DFT results

CaInI4 (space group C2/m) by r²SCAN+rVV10 => shortest Ca–I distance 3.10 angstrom, shortest In–I distance 3.12 angstrom
monoclinic K₃SmHo₂Te₆ (space group C2/m) by r²SCAN+rVV10 => shortest Ho–Te distance 3.08 angstrom, shortest Sm–Te distance 3.13 angstrom, shortest K–Te distance 3.45 angstrom
hexagonal Ti₃RhPtIn₃ (space group P-6) by r²SCAN => shortest Ti–Rh distance 2.65 angstrom, shortest Ti–Pt distance 2.73 angstrom, shortest Rh–In distance 2.87 angstrom
tetragonal Zr₅Mn₄Pt (space group P4/mmm) by r²SCAN => shortest Zr–Pt distance 2.88 angstrom, shortest Zr–Mn distance 2.89 angstrom
triclinic La₂GeO₄(CO₃) (space group P-1) by r²SCAN => shortest C–O distance 1.28 angstrom, shortest Ge–O distance 1.73 angstrom, shortest La–O distance 2.43 angstrom
TlCd2InCl8 (space group C2/m) by r²SCAN+rVV10 => shortest Cd–Cl distance 2.48 angstrom, shortest In–Cl distance 2.50 angstrom, shortest Tl–Cl distance 3.14 angstrom
YbAg3Cl6 (space group P-1) by r²SCAN+rVV10 => shortest Ag–Cl distance 2.60 angstrom, shortest Yb–Cl distance 2.61 angstrom
monoclinic KSr₂MnBr₈ (space group P2/m) by r²SCAN+U+rVV10 => shortest Mn–Br distance 2.49 angstrom, shortest Sr–Br distance 3.00 angstrom, shortest K–Br distance 3.09 angstrom
Pb3Cd2O8 (space group C2/m) by r²SCAN => shortest Pb–O distance 2.14 angstrom, shortest Cd–O distance 2.19 angstrom
Pd4PtAu (space group P4/mmm) by r²SCAN => shortest Pd–Pd distance 2.77 angstrom, shortest Pd–Pt distance 2.77 angstrom, shortest Au–Au distance 2.79 angstrom
rhombohedral CoTiF₆ (space group R-3) by r²SCAN+U => shortest Ti–F distance 1.88 angstrom, shortest Co–F distance 2.03 angstrom
tetragonal PuMgSnH (space group P4/nmm) by r²SCAN => shortest Pu–H distance 2.42 angstrom, shortest Mg–Sn distance 2.89 angstrom
tetragonal Ni₅AuAl₄ (space group P4/mmm) by r²SCAN => shortest Ni–Al distance 2.43 angstrom, shortest Ni–Au distance 2.68 angstrom
orthorhombic CdInCrS₄ (space group Imma) by r²SCAN => shortest Cr–S distance 2.44 angstrom, shortest Cd–S distance 2.51 angstrom, shortest In–S distance 2.59 angstrom
monoclinic Ca₃Au₂Sn₄ (space group C2/m) by r²SCAN => shortest Au–Sn distance 2.75 angstrom, shortest Ca–Au distance 3.11 angstrom, shortest Ca–Sn distance 3.12 angstrom
orthorhombic LaYRh₂ (space group Amm2) by r²SCAN => shortest Rh–Rh distance 2.82 angstrom, shortest Y–Rh distance 2.91 angstrom, shortest La–Rh distance 2.92 angstrom
Nb2Co3Ir3 (space group Pm) by r²SCAN => shortest Co–Ir distance 2.57 angstrom, shortest Ir–Ir distance 2.62 angstrom, shortest Nb–Ir distance 2.63 angstrom
tetragonal BaMg₂GeSi (space group I4mm) by r²SCAN => shortest Ge–Si distance 2.55 angstrom, shortest Mg–Si distance 2.77 angstrom, shortest Ba–Ge distance 3.53 angstrom
cubic CaY₃Fe (space group Pm-3m) by r²SCAN => shortest Y–Fe distance 2.70 angstrom, shortest Ca–Y distance 3.82 angstrom
cubic SrMnF₆ (space group Fm-3m) by r²SCAN+U => shortest Mn–F distance 1.81 angstrom, shortest Sr–F distance 2.40 angstrom
rhombohedral Sc₄Ir₃Zn (space group R-3m) by r²SCAN => shortest Sc–Ir distance 2.77 angstrom, shortest Sc–Zn distance 2.81 angstrom
tetragonal CoNi₂Pt (space group I-4m2) by r²SCAN => shortest Co–Ni distance 2.56 angstrom, shortest Co–Pt distance 2.56 angstrom, shortest Ni–Ni distance 2.56 angstrom
monoclinic PbZrO₃ (space group P2₁/c) by r²SCAN => shortest Zr–O distance 2.03 angstrom, shortest Pb–O distance 2.24 angstrom
trigonal NaMgNiIO₆ (space group P312) by r²SCAN => shortest I–O distance 1.89 angstrom, shortest Ni–O distance 2.10 angstrom, shortest Mg–O distance 2.11 angstrom, shortest Na–O distance 2.46 angstrom
tetragonal ordered CaCu₂Sb₀.₅As₁.₅ (space group P-4m2) by r²SCAN => shortest Cu–As distance 2.35 angstrom, shortest Cu–Sb distance 2.59 angstrom, shortest Ca–As distance 3.15 angstrom
monoclinic AgIn₅S₈ (space group C2) by r²SCAN+rVV10 => shortest In–S distance 2.43 angstrom, shortest Ag–S distance 2.52 angstrom
tetragonal Fr₂WF₆ (space group I4/mmm) by r²SCAN+U => shortest W–F distance 1.96 angstrom, shortest Fr–F distance 3.25 angstrom
orthorhombic Np₂O(PO₄)₂ (space group Cmce) by r²SCAN+U => shortest P–O distance 1.51 angstrom, shortest Np–O distance 2.08 angstrom
tetragonal GdAgS₂ (space group P4₁2₁2) by r²SCAN => shortest Ag–S distance 2.49 angstrom, shortest Gd–S distance 2.76 angstrom
Sr3Ag4Ge2 (space group C2/m) by r²SCAN => shortest Ag–Ge distance 2.56 angstrom, shortest Sr–Ag distance 3.30 angstrom
Fe5Ga3 (space group Cmmm) by r²SCAN => shortest Fe–Ga distance 2.52 angstrom, shortest Fe–Fe distance 2.57 angstrom
triclinic C₁₁H₈N₂ (space group P-1) by r²SCAN+rVV10 => shortest C–H distance 1.08 angstrom, shortest C–N distance 1.16 angstrom, shortest C–C distance 1.37 angstrom